| Compound | Symmetry | Functional | Electron density of states mass [m_e] | Effective density of conduction states at 300 K [per cm³] | Distance to the next conduction band [eV] | Hole mass [m_e] | Hole density of states mass [m_e] | Effective density of valence states at 300 K [per cm³] |
|---|---|---|---|---|---|---|---|---|
| ZnAl2S4 | Pm | DFT-r2SCAN | 0.30 | 4.2e+18 | 0.35 | 1.3 | 3.1 | 1.4e+20 |